Computed values

With DFT (LDA), we obtain for Ni2In-type magnesium silicide a cell volume V of 115.7 Å³, a number of atoms in the cell of 6 and a volume per atom of 19.29 Å³.

With r2SCAN+rVV10, we obtain for RuNF₂ (space group P1̄) a unit cell volume of 188.8 Å³ and a number of atoms in the cell of 16.